Computed values

[r2SCAN meta-GGA] Co1.5Ni0.5MnGa in Fm-3m, random substitutional alloy: average magnitude of the local Co spin moment (atomic spheres) = 1.06 μ_B, average magnitude of the local Ni spin moment (atomic spheres) = 0.50 μ_B, average magnitude of the local Mn spin moment (atomic spheres) = 3.16 μ_B, average magnitude of the local Ga spin moment (atomic spheres) = 0.07 μ_B
[r2SCAN+U] NiW0.625Mo0.375O4 in P2/c, random substitutional alloy: average magnitude of the local Ni spin moment (atomic spheres) = 1.70 μ_B